Computed values

| compound | space group | method | result |
|---|---|---|---|
| hexagonal SrAu3Ga2 | No. 191 | PBEsol | unit cell volume (6 atoms) 121.0 Å³ |
| triclinic C16H11IO | No. 1 | r2SCAN+rVV10 | cell volume V (Z = 1) 312.2 Å³ |
| tetragonal CaCdO2 | No. 123 | PBEsol | unit cell volume 53.12 Å³; number of formula units Z 1 |
| tetragonal ordered ZnTe0.25Se0.5S0.25 | No. 111 | Stillinger-Weber (force field) | unit-cell volume (8 atoms) 188.5 Å³ |
| VMoN | P4/nmm | rVV10 | unit cell volume 68.61 Å³; number of formula units Z 2 |
| rhombohedral KPt2Se3 | No. 166 | r2SCAN+rVV10 | unit cell volume (hexagonal axes, Z = 6) 895.3 Å³ |
| BiTaO4 | Pnc2 | r2SCAN | volume of the unit cell 164.6 Å³; number of atoms in the cell 12 |
| MoRhCo6 | P4/mmm | PBEsol | unit cell volume (Z = 1) 89.29 Å³; volume per atom 11.16 Å³ |
| tetragonal Ga3As2Sb | No. 119 | MACE-MPA-0 (machine-learned potential) | volume of the conventional unit cell (Z = 2) 308.2 Å³ |
| orthorhombic ordered Ge0.4Si0.6 | No. 44 | r2SCAN | unit cell volume (20 atoms) 421.9 Å³; volume per atom 21.09 Å³ |
| MgZr3Si4 | Imm2 | PET-OMAD-S (machine-learned potential) | cell volume 277.6 Å³; number of atoms in the cell 16 |
| Mn2FeCoAl8 | I4/mmm | AM05 | cell volume (Z = 2) 305.7 Å³; volume per atom 12.74 Å³ |